DFT results

Hf2ZrSe6 (C2/m), hole-type charge carriers
functional: HSE06 with spin–orbit coupling
Seebeck coefficient S at T = 900 K and doping concentration 1e+18 cm⁻³: 252 uV/K
Seebeck coefficient S at T = 900 K and doping concentration 1e+19 cm⁻³: 387 uV/K
Seebeck coefficient S at T = 900 K and doping concentration 1e+20 cm⁻³: 216 uV/K
Seebeck coefficient S at T = 900 K and doping concentration 1e+21 cm⁻³: 80 uV/K

InP3O9 (Cc), electrons
functional: HSE06 with spin–orbit coupling
Seebeck coefficient S at T = 900 K and doping concentration 1e+18 cm⁻³: -569 uV/K
Seebeck coefficient S at T = 900 K and doping concentration 1e+19 cm⁻³: -372 uV/K
Seebeck coefficient S at T = 900 K and doping concentration 1e+20 cm⁻³: -185 uV/K

ScSiTe3 (P-31m), n-type conduction
functional: r²SCAN with spin–orbit coupling
remark: The undoped crystal's own electrons and holes change the coefficient by 10 μV/K or more up to 10¹⁸ per cm³ at 600 K and up to 10¹⁹ at 900 K, and the second set's often at heavier doping and lower temperature too. Those values, of which some even have their sign reversed, hang on the gap, and on giving electrons and holes the same relaxation time. r2SCAN usually makes a gap too narrow. HSE06 gives these bands a gap of 0.97 eV
Seebeck coefficient S at T = 900 K and doping concentration 1e+18 cm⁻³: 16 uV/K
Seebeck coefficient S at T = 900 K and doping concentration 1e+19 cm⁻³: -323 uV/K
Seebeck coefficient S at T = 900 K and doping concentration 1e+20 cm⁻³: -297 uV/K
Seebeck coefficient S at T = 900 K and doping concentration 1e+21 cm⁻³: -114 uV/K

Sr2MgBiSb (Cmc21), holes
functional: r²SCAN with spin–orbit coupling
remark: The undoped crystal's own electrons and holes change the coefficient by 10 μV/K or more up to 10¹⁸ per cm³ at 900 K, and the second set's often at heavier doping and lower temperature too. Those values hang on the gap, and on giving electrons and holes the same relaxation time. r2SCAN usually makes a gap too narrow. HSE06 gives these bands a gap of 0.88 eV
Seebeck coefficient S at T = 900 K and doping concentration 1e+18 cm⁻³: 314 uV/K
Seebeck coefficient S at T = 900 K and doping concentration 1e+19 cm⁻³: 410 uV/K
Seebeck coefficient S at T = 900 K and doping concentration 1e+20 cm⁻³: 224 uV/K
Seebeck coefficient S at T = 900 K and doping concentration 1e+21 cm⁻³: 65 uV/K

GaV3O9 (C2/c), n-type conduction
functional: HSE06 with spin–orbit coupling
Seebeck coefficient S at T = 900 K and doping concentration 1e+18 cm⁻³: -771 uV/K
Seebeck coefficient S at T = 900 K and doping concentration 1e+19 cm⁻³: -573 uV/K
Seebeck coefficient S at T = 900 K and doping concentration 1e+20 cm⁻³: -374 uV/K
Seebeck coefficient S at T = 900 K and doping concentration 1e+21 cm⁻³: -176 uV/K

SiAsS (P-1), holes
functional: HSE06 with spin–orbit coupling
Seebeck coefficient S at T = 900 K and doping concentration 1e+18 cm⁻³: 671 uV/K
Seebeck coefficient S at T = 900 K and doping concentration 1e+19 cm⁻³: 473 uV/K
Seebeck coefficient S at T = 900 K and doping concentration 1e+20 cm⁻³: 277 uV/K
Seebeck coefficient S at T = 900 K and doping concentration 1e+21 cm⁻³: 102 uV/K

Sr3Ga3TaSi2O14 (P321), n-type conduction
functional: HSE06 with spin–orbit coupling
Seebeck coefficient S at T = 900 K and doping concentration 1e+18 cm⁻³: -617 uV/K
Seebeck coefficient S at T = 900 K and doping concentration 1e+19 cm⁻³: -420 uV/K
Seebeck coefficient S at T = 900 K and doping concentration 1e+20 cm⁻³: -233 uV/K
Seebeck coefficient S at T = 900 K and doping concentration 1e+21 cm⁻³: -84 uV/K

LaAgO3 (Pbcm), electrons
functional: HSE06 with spin–orbit coupling
Seebeck coefficient S at T = 900 K and doping concentration 1e+18 cm⁻³: -824 uV/K
Seebeck coefficient S at T = 900 K and doping concentration 1e+19 cm⁻³: -625 uV/K
Seebeck coefficient S at T = 900 K and doping concentration 1e+20 cm⁻³: -427 uV/K
Seebeck coefficient S at T = 900 K and doping concentration 1e+21 cm⁻³: -234 uV/K

K2PtC2 (P-3m1), n-type conduction
functional: HSE06 with spin–orbit coupling
Seebeck coefficient S at T = 900 K and doping concentration 1e+18 cm⁻³: -615 uV/K
Seebeck coefficient S at T = 900 K and doping concentration 1e+19 cm⁻³: -424 uV/K
Seebeck coefficient S at T = 900 K and doping concentration 1e+20 cm⁻³: -233 uV/K
Seebeck coefficient S at T = 900 K and doping concentration 1e+21 cm⁻³: -78 uV/K

AlRhF6 (R-3), n-type conduction
functional: r²SCAN with spin–orbit coupling
remark: The electrons are so heavy that they may hop rather than move in bands, which the calculation assumes
Seebeck coefficient S at T = 900 K and doping concentration 1e+18 cm⁻³: -875 uV/K
Seebeck coefficient S at T = 900 K and doping concentration 1e+19 cm⁻³: -676 uV/K
Seebeck coefficient S at T = 900 K and doping concentration 1e+20 cm⁻³: -478 uV/K
Seebeck coefficient S at T = 900 K and doping concentration 1e+21 cm⁻³: -278 uV/K

ScAgSn (P-62m), electrons
functional: HSE06 with spin–orbit coupling
Seebeck coefficient S at T = 900 K and doping concentration 1e+18 cm⁻³: -4 uV/K
Seebeck coefficient S at T = 900 K and doping concentration 1e+19 cm⁻³: -4 uV/K
Seebeck coefficient S at T = 900 K and doping concentration 1e+20 cm⁻³: -7 uV/K
Seebeck coefficient S at T = 900 K and doping concentration 1e+21 cm⁻³: -18 uV/K

plumboselite (Pb3O2(SeO3)) (Cmc21), holes
functional: HSE06 with spin–orbit coupling
Seebeck coefficient S at T = 900 K and doping concentration 1e+18 cm⁻³: 745 uV/K
Seebeck coefficient S at T = 900 K and doping concentration 1e+19 cm⁻³: 546 uV/K
Seebeck coefficient S at T = 900 K and doping concentration 1e+20 cm⁻³: 349 uV/K
Seebeck coefficient S at T = 900 K and doping concentration 1e+21 cm⁻³: 158 uV/K

PbFCl-type BaHBr, n-type conduction
functional: r²SCAN with spin–orbit coupling
Seebeck coefficient S at T = 900 K and doping concentration 1e+18 cm⁻³: -557 uV/K
Seebeck coefficient S at T = 900 K and doping concentration 1e+19 cm⁻³: -360 uV/K
Seebeck coefficient S at T = 900 K and doping concentration 1e+20 cm⁻³: -175 uV/K

Zn4TeSe3 (P-43m), n-type conduction
functional: HSE06 with spin–orbit coupling
Seebeck coefficient S at T = 900 K and doping concentration 1e+18 cm⁻³: -392 uV/K
Seebeck coefficient S at T = 900 K and doping concentration 1e+19 cm⁻³: -205 uV/K
Seebeck coefficient S at T = 900 K and doping concentration 1e+20 cm⁻³: -72 uV/K

KNaNdTaO5 (P4/nmm), hole-type charge carriers
functional: HSE06
Seebeck coefficient S at T = 900 K and doping concentration 1e+18 cm⁻³: 717 uV/K
Seebeck coefficient S at T = 900 K and doping concentration 1e+19 cm⁻³: 518 uV/K
Seebeck coefficient S at T = 900 K and doping concentration 1e+20 cm⁻³: 322 uV/K
Seebeck coefficient S at T = 900 K and doping concentration 1e+21 cm⁻³: 145 uV/K

CdGa4Sb4S (R3m), hole-type charge carriers
functional: HSE06 with spin–orbit coupling
Seebeck coefficient S at T = 900 K and doping concentration 1e+18 cm⁻³: 298 uV/K
Seebeck coefficient S at T = 900 K and doping concentration 1e+19 cm⁻³: 270 uV/K
Seebeck coefficient S at T = 900 K and doping concentration 1e+20 cm⁻³: 131 uV/K

AgMgInF6 (P4_2nm), n-type conduction
functional: r²SCAN with spin–orbit coupling
Seebeck coefficient S at T = 900 K and doping concentration 1e+18 cm⁻³: -554 uV/K
Seebeck coefficient S at T = 900 K and doping concentration 1e+19 cm⁻³: -357 uV/K
Seebeck coefficient S at T = 900 K and doping concentration 1e+20 cm⁻³: -173 uV/K

TaRhSi (Pnma), n-type conduction
functional: r²SCAN with spin–orbit coupling
remark: The undoped crystal's own electrons and holes change the coefficient by 10 μV/K or more up to 10²¹ per cm³ at 300 K, up to 10²¹ at 600 K and up to 10²¹ at 900 K, and the second set's often at heavier doping and lower temperature too. Those values, of which some even have their sign reversed, hang on the overlap, and on giving electrons and holes the same relaxation time. HSE06 gives these bands no gap
Seebeck coefficient S at T = 900 K and doping concentration 1e+18 cm⁻³: 1 uV/K
Seebeck coefficient S at T = 900 K and doping concentration 1e+19 cm⁻³: 1 uV/K
Seebeck coefficient S at T = 900 K and doping concentration 1e+20 cm⁻³: 0 uV/K
Seebeck coefficient S at T = 900 K and doping concentration 1e+21 cm⁻³: -16 uV/K

wurtzite-derived ZnTiN2, n-type conduction
functional: r²SCAN with spin–orbit coupling
Seebeck coefficient S at T = 900 K and doping concentration 1e+18 cm⁻³: -750 uV/K
Seebeck coefficient S at T = 900 K and doping concentration 1e+19 cm⁻³: -552 uV/K
Seebeck coefficient S at T = 900 K and doping concentration 1e+20 cm⁻³: -357 uV/K
Seebeck coefficient S at T = 900 K and doping concentration 1e+21 cm⁻³: -188 uV/K

corundum-type Mg4Ta2O9, n-type conduction
functional: HSE06 with spin–orbit coupling
Seebeck coefficient S at T = 900 K and doping concentration 1e+18 cm⁻³: -694 uV/K
Seebeck coefficient S at T = 900 K and doping concentration 1e+19 cm⁻³: -496 uV/K
Seebeck coefficient S at T = 900 K and doping concentration 1e+20 cm⁻³: -301 uV/K

AuTeI (P2_1/c), n-type conduction
functional: HSE06 with spin–orbit coupling
Seebeck coefficient S at T = 900 K and doping concentration 1e+18 cm⁻³: -619 uV/K
Seebeck coefficient S at T = 900 K and doping concentration 1e+19 cm⁻³: -537 uV/K
Seebeck coefficient S at T = 900 K and doping concentration 1e+20 cm⁻³: -341 uV/K
Seebeck coefficient S at T = 900 K and doping concentration 1e+21 cm⁻³: -145 uV/K

Ba2In2O5 (P4/mmm), n-type conduction
functional: r²SCAN with spin–orbit coupling
remark: The undoped crystal's own electrons and holes change the coefficient by 10 μV/K or more up to 10¹⁸ per cm³ at 900 K, and the second set's often at heavier doping and lower temperature too. Those values hang on the gap, and on giving electrons and holes the same relaxation time. r2SCAN usually makes a gap too narrow. HSE06 gives these bands a gap of 1.45 eV
Seebeck coefficient S at T = 900 K and doping concentration 1e+18 cm⁻³: -338 uV/K
Seebeck coefficient S at T = 900 K and doping concentration 1e+19 cm⁻³: -257 uV/K
Seebeck coefficient S at T = 900 K and doping concentration 1e+20 cm⁻³: -101 uV/K

elpasolite K2NaYF6, n-type conduction
functional: r²SCAN with spin–orbit coupling
Seebeck coefficient S at T = 900 K and doping concentration 1e+18 cm⁻³: -562 uV/K
Seebeck coefficient S at T = 900 K and doping concentration 1e+19 cm⁻³: -365 uV/K
Seebeck coefficient S at T = 900 K and doping concentration 1e+20 cm⁻³: -178 uV/K

KNOF2 (Pnma), hole-type charge carriers
functional: r²SCAN with spin–orbit coupling
remark: The holes are so heavy that they may hop rather than move in bands, which the calculation assumes
Seebeck coefficient S at T = 900 K and doping concentration 1e+18 cm⁻³: 907 uV/K
Seebeck coefficient S at T = 900 K and doping concentration 1e+19 cm⁻³: 709 uV/K
Seebeck coefficient S at T = 900 K and doping concentration 1e+20 cm⁻³: 510 uV/K
Seebeck coefficient S at T = 900 K and doping concentration 1e+21 cm⁻³: 310 uV/K